Computed values

According to r2SCAN meta-GGA, PrNi5 (space group P6/mmm) has a colour CIELAB (L*) of 83, a colour CIELAB (a*) of -1, a colour CIELAB (b*) of 3 and a colour CIELAB (C*) of 3.
At the r2SCAN meta-GGA level, Ti3InN (space group Cmcm) shows a colour CIELAB (L*) of 76, a colour CIELAB (a*) of -1, a colour CIELAB (b*) of 4 and a colour CIELAB (C*) of 4.
According to r2SCAN meta-GGA, BaMg2 (space group Fd-3m) has a colour CIELAB (L*) of 82, a colour CIELAB (a*) of 7, a colour CIELAB (b*) of 8 and a colour CIELAB (C*) of 10.
At the r2SCAN meta-GGA level, Zr2SeS2 (space group C2/c) shows a colour CIELAB (L*) of 57, a colour CIELAB (a*) of 5, a colour CIELAB (b*) of 3 and a colour CIELAB (C*) of 6.
According to r2SCAN meta-GGA, MnNi2Cu (space group I-4m2) has a colour CIELAB (L*) of 83, a colour CIELAB (a*) of 1, a colour CIELAB (b*) of 1 and a colour CIELAB (C*) of 2.
At the r2SCAN meta-GGA level, YPd5Ga2 (space group I4/mmm) shows a colour CIELAB (L*) of 75, a colour CIELAB (a*) of 3, a colour CIELAB (b*) of -4 and a colour CIELAB (C*) of 5.
According to r2SCAN meta-GGA, MoAl5 (space group R-3c) has a colour CIELAB (L*) of 78, a colour CIELAB (a*) of 1, a colour CIELAB (b*) of 1 and a colour CIELAB (C*) of 1.
At the r2SCAN meta-GGA level, Ba2AuIn5 (space group Cmcm) shows a colour CIELAB (L*) of 81, a colour CIELAB (a*) of 2, a colour CIELAB (b*) of -2 and a colour CIELAB (C*) of 3.
According to r2SCAN meta-GGA, MgNbGe (space group P4/nmm) has a colour CIELAB (L*) of 75, a colour CIELAB (a*) of -3, a colour CIELAB (b*) of 1 and a colour CIELAB (C*) of 3.
At the r2SCAN meta-GGA level, CaSc5Pd6 (space group Cmmm) shows a colour CIELAB (L*) of 73, a colour CIELAB (a*) of 8, a colour CIELAB (b*) of 17 and a colour CIELAB (C*) of 19.
At the r2SCAN meta-GGA level, VNiIr2 (space group P4/mmm) shows a colour CIELAB (L*) of 87, a colour CIELAB (a*) of -1, a colour CIELAB (b*) of 2 and a colour CIELAB (C*) of 2.
At the r2SCAN meta-GGA level, BaLaNi2As2 (space group P-3m1) shows a colour CIELAB (L*) of 66, a colour CIELAB (a*) of 5, a colour CIELAB (b*) of 5 and a colour CIELAB (C*) of 7.
According to r2SCAN meta-GGA, Y2PtCuAl4 (space group Amm2) has a colour CIELAB (L*) of 79, a colour CIELAB (a*) of 0.00, a colour CIELAB (b*) of 2 and a colour CIELAB (C*) of 2.
According to r2SCAN meta-GGA, LaAg2Al (space group Pnma) has a colour CIELAB (L*) of 81, a colour CIELAB (a*) of -1, a colour CIELAB (b*) of 3 and a colour CIELAB (C*) of 3.
At the r2SCAN meta-GGA level, Mg7Au2Sn (space group I4/mmm) shows a colour CIELAB (L*) of 86, a colour CIELAB (a*) of -4, a colour CIELAB (b*) of -4 and a colour CIELAB (C*) of 6.
At the r2SCAN meta-GGA level, Nb2V3Ir (space group P63/mmc) shows a colour CIELAB (L*) of 83, a colour CIELAB (a*) of -2, a colour CIELAB (b*) of 3 and a colour CIELAB (C*) of 4.
At the r2SCAN meta-GGA level, Y2PtSn (space group P21/m) shows a colour CIELAB (L*) of 77, a colour CIELAB (a*) of -2, a colour CIELAB (b*) of 12 and a colour CIELAB (C*) of 12.
According to r2SCAN meta-GGA, Ba2Zn4InAl3 (space group P-4m2) has a colour CIELAB (L*) of 79, a colour CIELAB (a*) of 2, a colour CIELAB (b*) of -1 and a colour CIELAB (C*) of 2.
At the r2SCAN meta-GGA level, CaAg2Al3 (space group P6/mmm) shows a colour CIELAB (L*) of 81, a colour CIELAB (a*) of 2, a colour CIELAB (b*) of 2 and a colour CIELAB (C*) of 3.
At the r2SCAN meta-GGA level, Mg8AgAu2 (space group Immm) shows a colour CIELAB (L*) of 87, a colour CIELAB (a*) of -3, a colour CIELAB (b*) of -2 and a colour CIELAB (C*) of 4.
According to r2SCAN meta-GGA, ScNiPdAu (space group I-4m2) has a colour CIELAB (L*) of 79, a colour CIELAB (a*) of -2, a colour CIELAB (b*) of 7 and a colour CIELAB (C*) of 8.
According to r2SCAN meta-GGA, Zr3Zn (space group Pmma) has a colour CIELAB (L*) of 80, a colour CIELAB (a*) of 3, a colour CIELAB (b*) of -1 and a colour CIELAB (C*) of 3.
According to r2SCAN+rVV10, Sr2YbS3 (space group P-3m1) has a colour CIELAB (L*) of 43, a colour CIELAB (a*) of 1, a colour CIELAB (b*) of -4 and a colour CIELAB (C*) of 4.
According to r2SCAN meta-GGA, W7Co6 (space group R-3m) has a colour CIELAB (L*) of 81, a colour CIELAB (a*) of 1, a colour CIELAB (b*) of 1 and a colour CIELAB (C*) of 2.